DFT results

PET-OMat-S (machine-learned potential) run on monoclinic Pb₄S₂SeTe (space group C2/m) finished: unit cell volume = 476.1 Å³, number of formula units Z = 2
r2SCAN meta-GGA run on WC-type MoP finished: unit cell volume = 28.96 Å³, number of formula units Z = 1, volume per atom = 14.48 Å³
DFT (PBEsol) run on tetragonal Fe₂NiZnN (space group P4/mmm) finished: conventional cell volume (5 atoms) = 51.87 Å³
r2SCAN meta-GGA run on orthorhombic LuGaC (space group Cmcm) finished: cell volume V = 180.1 Å³, number of formula units Z = 4, volume per atom = 15.01 Å³
PET-MAD-S 1.6+D3(BJ) (machine-learned potential) run on tetragonal Rb₂TeAt₆ (space group I4/m) finished: unit cell volume (18 atoms) = 856.1 Å³
r2SCAN+rVV10 run on tetragonal CdZn₃(CN₂)₄ (space group I-42m) finished: unit cell volume = 435.8 Å³, number of formula units Z = 2
r2SCAN meta-GGA run on tetragonal Li₂MgAl₂₀ (space group I4/mmm) finished: cell volume = 752.6 Å³, number of formula units Z = 2
HSE06 hybrid DFT run on Zr2GaAl3 (space group R-3m) finished: volume of the conventional unit cell (hexagonal axes, 18 atoms) = 312.1 Å³
PET-OMat-S (machine-learned potential) run on Zr4Mo2BN (space group P-3m1) finished: volume of the unit cell (Z = 1) = 132.4 Å³
HSE06 hybrid DFT run on orthorhombic Ag₄Cu (space group Fmmm) finished: volume of the conventional unit cell = 332.3 Å³, number of atoms in the cell = 20
SevenNet-l3i5 (machine-learned potential) run on hexagonal BaGeTeO₆ (space group P-6c2) finished: unit-cell volume = 274.2 Å³, number of formula units Z = 2
r2SCAN meta-GGA run on tetragonal AlIn₂N₂P (space group I-4m2) finished: volume of the conventional unit cell = 194.9 Å³, number of atoms in the cell = 12
r2SCAN meta-GGA run on tetragonal Rh₈Co (space group I4/mmm) (remark: not the ground state) finished: unit cell volume = 242.7 Å³, number of atoms in the cell = 18
r2SCAN meta-GGA run on ZrTi5Rh6 (space group Cmmm) finished: unit cell volume = 367.2 Å³, number of atoms in the cell = 24
r2SCAN meta-GGA run on Ag2W2O7 (space group P-1) finished: volume of the conventional unit cell (Z = 2) = 300.5 Å³
SevenNet-0 (machine-learned potential) run on tetragonal CaAg₂S₂ (space group I4₁/amd) finished: volume of the conventional unit cell (Z = 4) = 444.3 Å³
r2SCAN+rVV10 run on hexagonal TlVCl₃ (space group P6₃/mmc) finished: cell volume V (10 atoms) = 240.3 Å³
DFT (PBEsol) run on monoclinic V₅Co (space group P2/m) finished: unit cell volume = 73.84 Å³, number of formula units Z = 1
WC run on In3PAsSb (space group Imm2) finished: conventional cell volume = 357.2 Å³, number of atoms in the cell = 12
r2SCAN meta-GGA run on orthorhombic TmBiO₃ (space group Ibca) finished: cell volume V = 1243 Å³, number of formula units Z = 16
HSE06 hybrid DFT run on tetragonal Ag₂InAlSe₄ (space group I-4) finished: unit-cell volume = 423.8 Å³, number of formula units Z = 2
PET-OMat-S (machine-learned potential) run on cubic Na₂LiMoF₆ (space group Fm-3m) finished: volume of the unit cell (40 atoms) = 537.7 Å³
r2SCAN+rVV10 run on Cs3CaNp3S8 (space group R-3m) finished: conventional cell volume (hexagonal axes, Z = 3) = 1396 Å³
DFT-LDA run on tetragonal CeO₂ (space group I4₁/amd) finished: cell volume V = 207.7 Å³, number of atoms in the cell = 12